Computed values

La2Ru3Zn [R-3m] / r²SCAN / elastic stiffness constant C11 170 GPa / elastic stiffness constant C12 136 GPa / elastic stiffness constant C13 82.7 GPa / elastic stiffness constant C33 167 GPa / elastic stiffness constant C44 15.8 GPa / elastic stiffness constant C14 5.0 GPa
Na2Ge2S5 [Cmcm] / r²SCAN / elastic stiffness constant C44 5.5 GPa / elastic stiffness constant C55 3.3 GPa / elastic stiffness constant C66 10.7 GPa
LaO2 [P-1, No. 2] / r²SCAN / elastic stiffness constant C44 58.0 GPa / elastic stiffness constant C55 43.6 GPa / elastic stiffness constant C66 33.1 GPa / elastic stiffness constant C14 0.1 GPa / elastic stiffness constant C15 -0.1 GPa / elastic stiffness constant C16 15.1 GPa
NbPd3Zn2 [P4/mmm, No. 123] / r²SCAN / elastic stiffness constant C11 280 GPa / elastic stiffness constant C12 97.7 GPa / elastic stiffness constant C13 155 GPa / elastic stiffness constant C33 214 GPa / elastic stiffness constant C44 100 GPa / elastic stiffness constant C66 55.3 GPa